| Compound | Space group | System | Theory | Remark | Result |
|---|---|---|---|---|---|
| orthorhombic MnAl$_2$Ge | Cmcm, #63 | - | DFT (r2SCAN) | - | calculated E$_{gap}$ 0.00 eV |
| (100)-oriented tetragonal Zr$_2$Co$_2$Sn surface | P4/mbm, #127 | slab thickness = 14.2 Å | DFT (r2SCAN) | - | surface energy σ 1.86 J m-2 |
| orthorhombic BaAuGe$_2$ | Cmcm, #63 | - | DFT (r2SCAN) | - | ⟨V$_{Bader}$⟩(Ba) 27.6 Å³; ⟨V$_{Bader}$⟩(Au) 28.5 Å³; ⟨V$_{Bader}$⟩(Ge) 24.6 Å³ |
| (110)-oriented anti-Ruddlesden-Popper Sr$_4$P$_2$O surface | I4/mmm, #139 | a half layer of Sr termination above Sr$_2$P$_2$O, from the bulk band edges | r2SCAN+rVV10 | - | VBM depth below vacuum 2.22 eV |
| cubic Ni$_2$CoGa | F-43m, #216 | - | DFT (r2SCAN) | - | wavenumber of the lowest-lying optical phonon at the Brillouin zone centre (negative if imaginary) 201.6 cm-1 |
| Gd5Pb3 | P63/mcm | - | DFT (r2SCAN) | - | maximum phonon wavenumber 145 cm-1; mean vibrational frequency 83 cm-1; T$_D$ derived from the average phonon frequency 159 K; max. phononic bandgap width 0 cm-1; ZPE 15.5 meV/atom; specific heat capacity at constant volume c$_V$ (T = 298 K) 0.140 J/(g K) |
| rhombohedral Na$_2$PtI$_6$ | R-3, #148 | +3% strain along [11-20], no Poisson relaxation | rVV10 | - | wavenumber of the lowest-lying optical phonon at the Brillouin zone centre (negative if imaginary) 34.93 cm-1 |
| tetragonal Sr$_2$PtZn$_4$Ge$_3$ | P-4m2, #115 | - | DFT (r2SCAN) | - | η of the EFG at Sr 1; magnitude of C$_Q$(Sr) 7.28 MHz; highest Sr NQR frequency 1.11 MHz |
| monoclinic HfO2 | P21/c | Mg on Hf's site next to Si on Hf's site | DFT (r2SCAN) | some electrons of Mg_Hf–Si_Hf(-3) may be the host's own | binding energy of the complex for (Mg$_{Hf}$-Si$_{Hf}$)[3-] formed from Mg$_{Hf}$[2-] + Si$_{Hf}$[-] (positive if bound) 0.27 eV |
| monoclinic LiGeTaO$_5$ | P2$_1$/c, #14 | - | DFT (r2SCAN) | - | dimensionless Fröhlich coupling strength for electrons 3.55; electron polaron stabilization energy 279 meV; e⁻ polaron eff. mass 3.5 mₑ; dimensionless Fröhlich hole–phonon coupling constant 6.13; mean longitudinal optical phonon energy 75 meV |
| (010)-oriented triclinic C$_3$H$_{12}$NNaO$_8$P$_2$ surface | P-1, #2 | O termination above H, from the bulk band edges | hybrid DFT (HSE06) | - | surface electron affinity (EA) 1.18 eV |
| GaAlN2 | Pmc21 | - | DFT (r2SCAN) | - | ρ 4.76 g/cc; formation energy with respect to competing phases 3 meV/atom; energy of cohesion 5.14 eV per atom |